Computed values

Within PET-MAD-S 1.6 (machine-learned potential), LaZn₂GaGe [Imm2, #44] is found to have a lowest optical phonon at the zone centre (negative if imaginary) of 40.10 cm⁻¹.